Calculated properties

r2SCAN+U+rVV10 predicts that CsSrMn₂I₈ (P-3, No. 147) has a volume of the conventional unit cell of 520.3 Å³, a number of formula units Z of 1 and a volume per atom of 43.36 Å³.
r2SCAN+rVV10 gives Ti₂Rh₄Ni₂B (I4/mmm, No. 139) a volume of the conventional unit cell (18 atoms) of 225.1 Å³.
HSE12 gives Al₅As₂Sb₃ (R-3m, No. 166) a cell volume V (hexagonal axes) of 630.0 Å³ and a number of atoms in the cell of 30.
B3LYP predicts that Na₂Zn₃(SeO₃)₄ (C2/c, No. 15) has a unit-cell volume of 1291 Å³, a number of atoms in the cell of 84 and a volume per atom of 15.37 Å³.